First-principles data

LaPtPd2Ga2 (Cmmm) | PBEsol | cell volume (12 atoms): 214.5 Å³
Ti4MoCo (Cmmm) | r²SCAN | cell volume V: 182.0 Å³ | number of atoms in the cell: 12
Ti6WFe5 (Immm) | r²SCAN | volume of the conventional unit cell (24 atoms): 334.1 Å³ | volume per atom: 13.92 Å³
WMo3Se3S3Te2 (Pm) | PBE+D3(BJ) | cell volume: 239.4 Å³ | number of formula units Z: 1
corundum-type vanadium(III) oxide (R-3c) | PBE | volume of the conventional unit cell (hexagonal axes): 293.1 Å³ | number of formula units Z: 6 | volume per atom: 9.768 Å³
TeI (P-3m1) | vdW-DF-cx | unit cell volume: 151.6 Å³ | number of atoms in the cell: 4
ScPt2Au (P4/mmm) | PBEsol | volume of the unit cell: 64.20 Å³ | number of formula units Z: 1
SnSi2Se6 (C2/c) | PET-MAD-S 1.6+D3(BJ) (machine-learned potential) | unit cell volume (36 atoms): 965.1 Å³ | volume per atom: 26.81 Å³